Computed values

We ran SG4 on γ-AlTi and found that its volume of the unit cell is 31.64 Å³, its number of atoms in the cell is 2 and its volume per atom is 15.82 Å³.
When cubic ordered Mo0.25W0.75 in Fm-3m is calculated with MACE-MPA-0 (machine-learned potential), the unit cell volume is 255.1 Å³ and the number of atoms in the cell is 16.
We ran DFT (r2SCAN) on rhombohedral ordered Sr0.8Ca0.2H2 in R-3m and found that its volume of the unit cell (hexagonal axes) is 721.8 Å³, its number of atoms in the cell is 45 and its volume per atom is 16.04 Å³.
We ran r2SCAN+rVV10 on monoclinic NiS2C2N2 in C2/m and found that its volume of the unit cell is 218.7 Å³ and its number of formula units Z is 2.
When Ti4Al in I4/m is calculated with optB88-vdW, the unit-cell volume is 166.8 Å³ and the number of atoms in the cell is 10.
We ran DFT-PBE on zinc-blende GaP in F-43m and found that its cell volume V (8 atoms) is 168.3 Å³.
We ran WC on cubic ZnSr4 in Pm-3m and found that its cell volume (5 atoms) is 214.6 Å³.
We ran BEEF-vdW on PuP in Fm-3m and found that its cell volume is 186.7 Å³ and its number of atoms in the cell is 8.
When monoclinic AlGaP2 in Cm is calculated with GFN1-xTB (tight binding), the unit cell volume is 526.2 Å³ and the number of formula units Z is 6.
We ran OFR2 on spinel CdYb2S4 and found that its unit cell volume (Z = 8) is 1343 Å³ and its volume per atom is 23.99 Å³.
When delafossite CoAgO2 in R-3m is calculated with MACE-MPA-0 (machine-learned potential), the conventional cell volume (hexagonal axes) is 132.4 Å³ and the number of formula units Z is 3.
We ran DFT-PBE on TiNbInC in P-6m2 and found that its unit cell volume is 123.9 Å³, its number of atoms in the cell is 8 and its volume per atom is 15.49 Å³.